Calculated properties

r2SCAN gives weberite-type Ca2O7Sb2 a cell volume V (Z = 4) of 559.7 Å³.

r2SCAN+rVV10 gives CsH2KO2 (I4/mcm, #140) a cell volume V of 390.2 Å³ and a number of atoms in the cell of 24.